Simulation summary

## ordered Sr0.5Ca0.5Te (P4/mmm), for T = 600 K
r²SCAN+rVV10 results
cubic forces at classical thermal displacements percent of harmonic: 27
four phonon percent of heat carrying phonons scattering: 20
tunnelling percent of conductivity: 4

## SrCdOS (P63mc), for T = 300 K
DFT (r2SCAN) results
cubic forces at classical thermal displacements percent of harmonic: 23
four phonon percent of heat carrying phonons scattering: 10
tunnelling percent of conductivity: 2